First-principles data

film of tetragonal BaWO4(001) on tetragonal Pb2ZrTiO6(110) [perovskite (100)] / r2SCAN+rVV10 / work per unit area to separate the interface into two free surfaces: 1.23 J m⁻² / shortest interatomic distance across the interface: 2.24 Å / interfacial dipole shift: -0.52 eV
Fm-3m Ir(111) on R-3c IrF3(01-12) / r2SCAN+rVV10 (remark: this method failed a lab check: work of separation) / work per unit area to separate the interface into two free surfaces: 1.52 J m⁻²
film of cubic NaBr(100) on tetragonal Ba2CaWO6(001) / r2SCAN+rVV10 / work per unit area to separate the interface into two free surfaces: 0.694 J m⁻² / shortest interatomic distance across the interface: 2.30 Å / interfacial dipole shift: 1.22 eV
film of α-Ta(111) on hexagonal K3Sb(10-10) / r2SCAN+rVV10 (remark: this method failed a lab check: work of separation) / work per unit area to separate the interface into two free surfaces: 1.02 J m⁻²
Bi(0001) on Sc2Si2O7(111) (thortveitite structure) / r2SCAN+rVV10 (remark: this method failed a lab check: a work of adhesion's change between two substrates) / reversible work per unit area to separate the interface into two free surfaces: 0.31 J m⁻² / W_adh (upper limit 2 × metal surface energy): 0.31 J m⁻² / contact angle θ: 90 deg
film of cubic Co2MnSi(110) on cubic Ir(110) / r2SCAN+rVV10 / work per unit area to separate the interface into two free surfaces: 5.25 J m⁻² / shortest interatomic distance across the interface: 2.45 Å / contact potential difference Φ(film) − Φ(substrate): -0.308 eV
film of cubic GeTe(100) on γ-AgI(100) / r2SCAN+rVV10 / work per unit area to separate the interface into two free surfaces: 0.327 J m⁻² / shortest interatomic distance across the interface: 2.83 Å / interfacial dipole shift: -0.702 eV
film of cubic TbNiSb(110) on monoclinic HfSe3(001) / r2SCAN+rVV10 / work per unit area to separate the interface into two free surfaces: 1.28 J m⁻² / shortest interatomic distance across the interface: 2.41 Å
film of cubic SrTiO3(100) on tetragonal Sr2TiO4(001), lattice match 2 / r2SCAN+rVV10 / work per unit area to separate the interface into two free surfaces: 1.20 J m⁻² / shortest interatomic distance across the interface: 1.84 Å / interfacial dipole shift: 2.56 eV
P21/m HfSe3(001) on Imma Ca3GeO(001) / r2SCAN+rVV10 / work per unit area to separate the interface into two free surfaces: 1.29 J m⁻² / shortest interatomic distance across the interface: 2.93 Å
film of monoclinic TiS3(001) on TiO2(100) [P42/mnm] / r2SCAN+rVV10 / work per unit area to separate the interface into two free surfaces: 0.25 J m⁻² / shortest interatomic distance across the interface: 3.05 Å / interfacial dipole shift: -0.23 eV
film of rutile IrO2(100) on tetragonal ZrO2(100) / r2SCAN+rVV10 (remark: this method failed a lab check: work of separation) / work per unit area to separate the interface into two free surfaces: 2.16 J m⁻²
Pm-3m Pd3Sn(111) on Fm-3m Li2O(111) / r2SCAN+rVV10 (remark: this method failed a lab check: work of separation) / work per unit area to separate the interface into two free surfaces: 0.63 J m⁻²
film of orthorhombic Ba3P4(110) on monoclinic GaTe(20-1) / r2SCAN+rVV10 / work per unit area to separate the interface into two free surfaces: 0.31 J m⁻² / shortest interatomic distance across the interface: 3.52 Å / interfacial dipole shift: -0.60 eV
film of tetragonal MnAl(001) on monoclinic ScAl3N4(010) [wurtzite (11-20)] / r2SCAN+rVV10 (remark: this method failed a lab check: work of separation) / work per unit area to separate the interface into two free surfaces: 1.86 J m⁻²
Fm-3m Rh(111) on Pmmn Cu3Ge(100) / r2SCAN+rVV10 / work per unit area to separate the interface into two free surfaces: 4.12 J m⁻² / shortest interatomic distance across the interface: 2.53 Å / contact potential difference Φ(film) − Φ(substrate): 0.39 eV
film of rhombohedral NiS(02-21) on cubic Ge(110) / r2SCAN+rVV10 (remark: this method failed a lab check: work of separation) / work per unit area to separate the interface into two free surfaces: 1.86 J m⁻²
film of cubic Li2Se(111) on rhombohedral BaSnF6(11-20) / r2SCAN+rVV10 / work per unit area to separate the interface into two free surfaces: 0.33 J m⁻² / shortest interatomic distance across the interface: 1.92 Å / interfacial dipole shift: -0.25 eV
film of hexagonal NbSi2(0001) on hexagonal BN(0001) / r2SCAN+rVV10 (remark: this method failed a lab check: work of separation) / work per unit area to separate the interface into two free surfaces: 0.49 J m⁻²
film of Pu2C3-type Y2C3(110) on L21 Co2FeAl(110) / r2SCAN+rVV10 / work per unit area to separate the interface into two free surfaces: 2.65 J m⁻² / shortest interatomic distance across the interface: 2.02 Å / contact potential difference Φ(film) − Φ(substrate): -1.76 eV
Fd-3m Ca2Ta2O7(110) on P42/nmc ZrO2(100), fit 2 / r2SCAN+rVV10 / work per unit area to separate the interface into two free surfaces: 1.54 J m⁻² / shortest interatomic distance across the interface: 1.96 Å / interfacial dipole shift: 0.281 eV
film of tetragonal SnO2(100) on orthorhombic PbO(100), lattice match 2 / r2SCAN+rVV10 / work per unit area to separate the interface into two free surfaces: 0.384 J m⁻² / shortest interatomic distance across the interface: 2.95 Å / interfacial dipole shift: 1.32 eV
film of orthorhombic antiperovskite Ba3GeO(010) on orthorhombic CaTiO3(010) / r2SCAN+rVV10 / work per unit area to separate the interface into two free surfaces: 1.64 J m⁻² / shortest interatomic distance across the interface: 1.84 Å / interfacial dipole shift: -1.95 eV
film of tetragonal Sr2Nb5O9(001) on hexagonal SrAs(10-10) / r2SCAN+rVV10 (remark: this method failed a lab check: work of separation) / work per unit area to separate the interface into two free surfaces: 1.30 J m⁻²